Computed values

compound  symmetry  method  result
La₅PSe₄  I4/mmm, tetragonal  r2SCAN+rVV10  worst-axis resistivity scaling figure of merit ρ_0 × λ 21.7 ×10⁻¹⁶ Ω m²
Sc2ZrSi2  P4/mbm  r2SCAN meta-GGA  worst-axis resistivity scaling figure of merit ρ_0 × λ 20.8 ×10⁻¹⁶ Ω m²
Ni₂GaAl₂  P3̄m1, trigonal  r2SCAN meta-GGA  worst-axis resistivity scaling figure of merit ρ_0 × λ 22.8 ×10⁻¹⁶ Ω m²
Mn₅Ga₂Si  I4/mmm, tetragonal  r2SCAN meta-GGA  worst-axis resistivity scaling figure of merit ρ_0 × λ 14.0 ×10⁻¹⁶ Ω m²; spin polarization of the current 7 %